{"formula": "Cu2NiSn", "sg": "Fm-3m", "xc": "PBEsol", "conventional cell volume (Z = 4) [Å³]": 213.2, "volume per atom [Å³]": 13.32}
{"formula": "Mn5Si3-type Si3Y5", "xc": "r2SCAN", "unit cell volume [Å³]": 396.2, "number of atoms in the cell": 16}
{"formula": "C2MoSi", "sg": "No. 115", "xc": "PBE", "unit cell volume [Å³]": 47.49, "number of atoms in the cell": 4}
{"formula": "LiAgCo2O4", "sg": "C2/m", "xc": "PBEsol", "cell volume V (16 atoms) [Å³]": 149.5}
{"formula": "Ge2MgO6Sn", "sg": "No. 15", "xc": "r2SCAN", "cell volume V [Å³]": 572.0, "number of formula units Z": 4}
{"formula": "AgAuCs2KP2Rb", "sg": "No. 1", "xc": "r2SCAN", "volume of the conventional unit cell (Z = 1) [Å³]": 258.7, "volume per atom [Å³]": 32.33}
{"formula": "θ-Al2Cu", "sg": "I4/mcm", "xc": "LDA", "unit cell volume (Z = 4) [Å³]": 168.4, "volume per atom [Å³]": 14.03}
{"formula": "CuInSe3U", "sg": "No. 63", "xc": "r2SCAN+rVV10", "volume of the conventional unit cell (24 atoms) [Å³]": 612.2}
{"formula": "O5WZr", "sg": "No. 107", "xc": "PBEsol", "unit cell volume [Å³]": 273.3, "number of atoms in the cell": 14}
{"formula": "O3W", "sg": "No. 167", "xc": "PET-MAD-S 1.6 (machine-learned potential)", "volume of the unit cell (hexagonal axes) [Å³]": 318.2, "number of formula units Z": 6}
{"formula": "GaMn3N", "sg": "No. 221", "xc": "PET-OMat-S (machine-learned potential)", "unit cell volume (5 atoms) [Å³]": 53.92}
{"formula": "Cu5Y2Zn12", "sg": "No. 166", "xc": "r2SCAN", "unit cell volume (hexagonal axes) [Å³]": 841.9, "number of formula units Z": 3}